Computed values

At the DFT (r2SCAN) level, GeN<sub>4</sub>SiZn<sub>2</sub> in I-42m (at T = 300 K) shows a phonon frequency below which 50% of the heat is carried for a grain size of 100 nm of 120 cm-1 and a phonon frequency below which 90% of the heat is carried for a grain size of 100 nm of 234 cm-1.
According to r2SCAN+U, CoFeGe2O6 in No. 15 (at 300 kelvin) has a phonon frequency below which 50% of the heat is carried for a grain size of 100 nm of 86 cm-1 and a phonon frequency below which 90% of the heat is carried for a grain size of 100 nm of 226 cm-1.
According to DFT (r2SCAN), IrPTe in P21/c (at 300 K) has a phonon frequency below which 50% of the heat is carried for a grain size of 100 nm of 100 cm-1 and a phonon frequency below which 90% of the heat is carried for a grain size of 100 nm of 145 cm-1.
At the r2SCAN+rVV10 level, PtGe2Te2S2 in C2/m (at 300 K) shows a phonon frequency below which 50% of the heat is carried for a grain size of 100 nm of 61 cm-1 and a phonon frequency below which 90% of the heat is carried for a grain size of 100 nm of 134 cm-1.